crystal & space group & theory & calculated electronic band gap [eV] \\
\hline
Ag$_6$(BO$_4$)(SO$_4$) & No. 141 & HSE06 & 0.0 \\